Simulation summary

Formula  Space group  Theory  Result
CaPd2In  #194  r²SCAN  resistivity times mean free path along worst axis 19.3 ×10⁻¹⁶ Ω m²
La8AuGe5  #82  r²SCAN  resistivity times mean free path along worst axis 114 ×10⁻¹⁶ Ω m²
Ca3YMg4  #123  r²SCAN  resistivity times mean free path along worst axis 17.1 ×10⁻¹⁶ Ω m²; spin polarisation of current -6 %
Sc2CrAuC  #123  r²SCAN  resistivity times mean free path along worst axis 26.4 ×10⁻¹⁶ Ω m²; spin polarisation of current 7 %
MoCrAs2  Imm2  r²SCAN  resistivity times mean free path along worst axis 375 ×10⁻¹⁶ Ω m²
Ba2Pd6GeB  R-3m  r²SCAN  resistivity times mean free path along worst axis 28.8 ×10⁻¹⁶ Ω m²
TaPd2Pt5  I4/mmm  r²SCAN  resistivity times mean free path along worst axis 21.6 ×10⁻¹⁶ Ω m²
Y3Cu3Ga8  C2/m  r²SCAN  resistivity times mean free path along worst axis 29.4 ×10⁻¹⁶ Ω m²
Cu5Ag  #65  r²SCAN  resistivity times mean free path along worst axis 7.94 ×10⁻¹⁶ Ω m²
Cu2SeS  #115  r²SCAN  resistivity times mean free path along worst axis 11.9 ×10⁻¹⁶ Ω m²
NiCu2P  #160  r²SCAN  resistivity times mean free path along worst axis 28.6 ×10⁻¹⁶ Ω m²
RbScInTe3  #11  r²SCAN+rVV10  resistivity times mean free path along worst axis 699 ×10⁻¹⁶ Ω m²